Formula & Space group & Theory & Result \\
\hline
TiVNi6 & P-6m2 & r²SCAN & hull distance 20 meV/atom; cohesive energy 4.98 eV atom⁻¹; N(E$_{F}$) 0.48 per eV per atom; bare Sommerfeld coefficient 9.12 mJ/(mol K²); density 8.40 g/cc \\
LaCeCu$_{2}$Bi$_{2}$Sb$_{2}$ & P4mm & r2SCAN+rVV10 & hull distance 0.0 meV/atom; cohesive energy 4.19 eV atom⁻¹; N(E$_{F}$) 0.38 per eV per atom; bare Sommerfeld coefficient 7.20 mJ/(mol K²); density 8.79 g/cc \\
Co$_{2}$Ni$_{2}$Ga & R-3m & r²SCAN & hull distance 94 meV/atom; cohesive energy 4.43 eV atom⁻¹; N(E$_{F}$) 0.55 per eV per atom; bare Sommerfeld coefficient 6.55 mJ/(mol K²); density 8.93 g/cc \\
TlBa$_{2}$OsO$_{6}$ & C2/m & r²SCAN & hull distance 55 meV/atom; cohesive energy 5.04 eV atom⁻¹; N(E$_{F}$) 0.19 per eV per atom; bare Sommerfeld coefficient 4.4 mJ/(mol K²); density 7.58 g/cc; formation enthalpy with spin-orbit coupling -1.896 eV atom⁻¹ \\